Computed values

ordered Cd0.5Hg0.5O [R-3m] by DFT (PBEsol) -> unit-cell volume (hexagonal axes, 12 atoms) 197.4 Å³
MnCo2Ga3 [P4/mmm] by DFT (PBEsol) -> unit-cell volume (Z = 1) 71.22 Å³
BaMg2FeCu8 [P63/mmc] by DFT (PBE) -> unit-cell volume 380.2 Å³, number of atoms in the cell 24
AuSb [Cmcm] by BEEF-vdW -> unit-cell volume (8 atoms) 211.4 Å³
PtCu2Al2 [R3m] by EAM (force field) (remark: doubtful: it relaxed to a cell whose proportions differ from the given one's by over 8%) -> unit-cell volume (hexagonal axes) 212.1 Å³, number of atoms in the cell 15
CdHgSe2 [Cm] by sX-LDA -> unit-cell volume 452.7 Å³, number of formula units Z 4
RbVOBrCl3 [P1] by DFT (PBEsol) -> unit-cell volume 183.4 Å³, number of atoms in the cell 7
Ba2ZrTiO6 [P4mm] by DFT (PBE) -> unit-cell volume (10 atoms) 142.3 Å³, volume per atom 14.23 Å³
BaSrCaSiCl2 [Imm2] by PET-OMat-S (machine-learned potential) -> unit-cell volume 395.4 Å³, number of formula units Z 2, volume per atom 32.95 Å³
K2NaSb [P63/mmc] by HSEsol -> unit-cell volume (Z = 2) 292.2 Å³, volume per atom 36.53 Å³
Cs2HfBr2Cl3I [Fmm2] by hybrid DFT (HSE06) -> unit-cell volume 1373 Å³, number of formula units Z 4
La2Cu2In [P4/mbm] by DFT (r2SCAN) -> unit-cell volume (Z = 2) 242.8 Å³
K2PdH6 [Fm-3m] by hybrid DFT (HSE06) -> unit-cell volume 549.9 Å³, number of formula units Z 4, volume per atom 15.28 Å³
LuFeO3 [Cc] by PBE+U -> unit-cell volume (60 atoms) 732.0 Å³
Ge2Si [Imma] by hybrid DFT (HSE06) -> unit-cell volume 262.8 Å³, number of formula units Z 4
Li2CuAs [P63/mmc] by DFT (r2SCAN) -> unit-cell volume 118.4 Å³, number of atoms in the cell 8, volume per atom 14.80 Å³
C12H10Li2O6 [C2/c] by r2SCAN+rVV10 -> unit-cell volume 1152 Å³, number of formula units Z 4
AlSbSe2Te [P3m1] by r2SCAN+rVV10 -> unit-cell volume 128.9 Å³, number of atoms in the cell 5
SbF3 (antimony(III) fluoride) [P63] by r2SCAN+rVV10 -> unit-cell volume 133.0 Å³, number of formula units Z 2
InB4P5 [R3m] by DFT-LDA -> unit-cell volume (hexagonal axes, Z = 3) 408.6 Å³
In5AlN6 [P3m1] by PET-MAD-S 1.6 (machine-learned potential) -> unit-cell volume 176.1 Å³, number of atoms in the cell 12
TaPt2Ag [P4/mmm] by DFT (r2SCAN) -> unit-cell volume (Z = 1) 65.35 Å³, volume per atom 16.34 Å³
C40H34N4 [P-1] by r2SCAN+rVV10 -> unit-cell volume 696.5 Å³, number of formula units Z 1
Bi [P63/mmc] by DFT (PBE) -> unit-cell volume (2 atoms) 63.40 Å³
ordered AlP0.75Sb0.25 [I-42m] by GFN1-xTB (tight binding) -> unit-cell volume 352.1 Å³, number of atoms in the cell 16
aragonite-type lead carbonate by vdW-DF2 -> unit-cell volume (Z = 4) 292.6 Å³, volume per atom 14.63 Å³
NbIrAgAl [P42/mmc] by PET-OMat-S (machine-learned potential) -> unit-cell volume (8 atoms) 130.1 Å³, volume per atom 16.26 Å³
B5N3PAs [Imm2] by DFT (PBEsol) -> unit-cell volume 165.0 Å³, number of atoms in the cell 20, volume per atom 8.248 Å³
SnGe2O6 [C2/c] by hybrid DFT (HSE06) -> unit-cell volume 482.8 Å³, number of formula units Z 4
Cd2ZnS3 [Imm2] by Stillinger-Weber (force field) -> unit-cell volume (12 atoms) 276.2 Å³
TaFeIrAl [F-43m] by DFT (r2SCAN) -> unit-cell volume (Z = 4) 226.7 Å³
La3Ga5ZrO14 [P321] by r2SCAN+rVV10 -> unit-cell volume (Z = 1) 305.4 Å³